Y2HfO4F2 [P-3m1]
functional: r2SCAN+rVV10
total magnetic moment: 0.00 μB/formula unit

FeS [P6_3/mmc, #194]
functional: PBE
remark: doubtful
total spin moment per formula unit: 0.20 μB

wollastonite-2M (CaSiO3)
functional: r²SCAN
total magnetic moment: 0.00 μB/formula unit

LaCu2P2 [I4/mmm, #139]
functional: r²SCAN
magnetic moment: 0.00 μB/formula unit

La2RuVO6 [P4/mmm, #123]
functional: rSCAN
remark: doubtful; another spin order may be lower
magnetic moment: 1.00 μB/formula unit

Cu2O3 [R-3c, #167]
functional: r²SCAN
magnetic moment: 0.00 μB per formula unit

Mn3Co2Ge3 [P6_3/mcm, #193]
functional: PBEsol
magnetic moment per formula unit: 9.13 μB

Co2Si [Pnma, #62]
functional: r²SCAN
net magnetic moment: 1.5 μB per formula unit

NaHf4C18S8 [P3m1, #156]
functional: r2SCAN+rVV10
magnetic moment per formula unit: 0.00 μB

KTlSe2 [R-3m, #166]
functional: r²SCAN
magnetic moment: 0.00 μB per formula unit

LiAl(SO4)2 [C2/m, #12]
functional: r²SCAN
net moment per formula unit: 0.00 μB

Ag2FeBr4 [Cmmm, #65]
functional: r²SCAN
remark: another spin order may be lower
magnetic moment per formula unit: 4.00 μB